ThRb2I2Cl4 (I4/mmm, #139) by r2SCAN shifted to the HSE06 gap + spin-orbit coupling → n(E ⊥ c) at 589 nm 1.80, c-axis refractive index at 589 nm 1.87
Zr2Si (P4/nmm) by PBEsol → average DOS within approximately ±0.2 eV of the Fermi level 0.594 states/eV per atom, Voigt–Reuss–Hill shear modulus 67.41 GPa, E_Hill 172.3 GPa, C11 175.7 GPa, C12 120.6 GPa, C13 70.82 GPa
Co5Sc3B2 (P4/mbm, #127) by r2SCAN → plasma frequency 2.49 eV, √⟨v_F²⟩ 2.95 ×10⁵ m/s, ρλ 25.3 ×10⁻¹⁶ Ω m², min. plasma freq. 1.85 eV, maximum plasma energy ħω_p 3.43 eV, ρλ product along the best axis 14.4 ×10⁻¹⁶ Ω m²
V2PmCs3O8 (P-3m1, #164) by r2SCAN shifted to the HSE06 gap (remark: 4f levels left out) → photon energy hν at the 1 per micron onset of direct absorption 5.04 eV, calculated E_onset − Eg 0.11 eV, photon energy hν at the 10 per micron onset of direct absorption 5.31 eV, α at 589 nm (direct transitions only) 0.00 per μm, ideal solar cell efficiency for a 0.5 μm thick absorber with direct absorption only 0.0 %